{"compound": "Cr2Rh3", "space_group": "I4/mmm", "method": "r²SCAN", "cohesive energy [eV/atom]": 4.79, "states at Fermi level [per eV per atom]": 1.01, "unenhanced Sommerfeld coefficient [mJ/(mol K²)]": 11.95, "density [g/cm³]": 10.13}
{"compound": "In", "space_group": "R-3m", "method": "r²SCAN", "cohesive energy [eV/atom]": 2.39, "states at Fermi level [per eV per atom]": 0.46, "unenhanced Sommerfeld coefficient [mJ/(mol K²)]": 1.08, "density [g/cm³]": 7.24, "experiment": "In (A6, I4/mmm): density = 7.31 g/cm³ (298 K); In (I4/mmm): cohesive energy = 244 kJ/mol, or 2.53 eV per atom (heat of atomization at 298 K); In (body-centered tetragonal, I4/mmm): Sommerfeld coefficient = 1.69 mJ/(mol K²)"}
{"compound": "GdRu2P2", "space_group": "I4/mmm", "method": "r²SCAN", "cohesive energy [eV/atom]": 5.79, "states at Fermi level [per eV per atom]": 0.30, "unenhanced Sommerfeld coefficient [mJ/(mol K²)]": 3.55, "density [g/cm³]": 8.87}
{"compound": "Ti2Mn3Si", "space_group": "P6_3/mmc", "method": "r²SCAN", "cohesive energy [eV/atom]": 4.33, "states at Fermi level [per eV per atom]": 0.60, "unenhanced Sommerfeld coefficient [mJ/(mol K²)]": 8.40, "density [g/cm³]": 5.92}
{"compound": "V6GaAl5", "space_group": "Immm", "method": "r²SCAN", "cohesive energy [eV/atom]": 4.38, "states at Fermi level [per eV per atom]": 0.36, "unenhanced Sommerfeld coefficient [mJ/(mol K²)]": 10.1, "density [g/cm³]": 4.88}
{"compound": "Pu2Rh3As", "space_group": "R-3m", "method": "r²SCAN", "cohesive energy [eV/atom]": 5.10, "states at Fermi level [per eV per atom]": 0.86, "unenhanced Sommerfeld coefficient [mJ/(mol K²)]": 12.18, "density [g/cm³]": 13.68, "formation energy with spin-orbit coupling [eV/atom]": -0.837}
{"compound": "Sc4Bi3", "space_group": "I-43d", "method": "r2SCAN+rVV10", "cohesive energy [eV/atom]": 4.27, "states at Fermi level [per eV per atom]": 0.33, "unenhanced Sommerfeld coefficient [mJ/(mol K²)]": 5.53, "density [g/cm³]": 7.67, "formation energy with spin-orbit coupling [eV/atom]": -0.746}
{"compound": "In4Bi", "space_group": "Cmce", "method": "r2SCAN+rVV10", "cohesive energy [eV/atom]": 2.61, "states at Fermi level [per eV per atom]": 0.44, "unenhanced Sommerfeld coefficient [mJ/(mol K²)]": 5.25, "density [g/cm³]": 7.69, "formation energy with spin-orbit coupling [eV/atom]": 0.028}
{"compound": "BaSr17", "space_group": "C2/m", "method": "r²SCAN", "cohesive energy [eV/atom]": 1.82, "states at Fermi level [per eV per atom]": 0.90, "unenhanced Sommerfeld coefficient [mJ/(mol K²)]": 38.2, "density [g/cm³]": 2.59}
{"compound": "Ca3La5", "space_group": "P4/mmm", "method": "r²SCAN", "cohesive energy [eV/atom]": 3.24, "states at Fermi level [per eV per atom]": 1.01, "unenhanced Sommerfeld coefficient [mJ/(mol K²)]": 19.12, "density [g/cm³]": 4.19}
{"compound": "TiCoRhZn", "space_group": "F-43m", "method": "r²SCAN", "cohesive energy [eV/atom]": 4.62, "states at Fermi level [per eV per atom]": 0.22, "unenhanced Sommerfeld coefficient [mJ/(mol K²)]": 2.12, "density [g/cm³]": 8.79}
{"compound": "NaCe3Se4", "space_group": "Pm-3m", "method": "r2SCAN+rVV10", "cohesive energy [eV/atom]": 5.16, "states at Fermi level [per eV per atom]": 0.43, "unenhanced Sommerfeld coefficient [mJ/(mol K²)]": 8.08, "density [g/cm³]": 5.86}